First-principles data

We ran DFT (r2SCAN) on monoclinic Ca2Hf3S8 in C2/m, monoclinic and found that its mass-specific isochoric heat capacity at 298 K is 0.339 J/(g K).
When rhombohedral Ca3MgMnO6 in R-3c, rhombohedral is calculated with r²SCAN+U, the mass-specific isochoric heat capacity at 298 K is 0.724 J/(g K).
We ran DFT (r2SCAN) on orthorhombic ordered Mg0.75Hg0.25S in Pmn2_1, orthorhombic and found that its mass-specific isochoric heat capacity at 298 K is 0.443 J/(g K).
When monoclinic CoFeGe2O6 in C2/c, monoclinic is calculated with r²SCAN+U, the mass-specific isochoric heat capacity at 298 K is 0.521 J/(g K).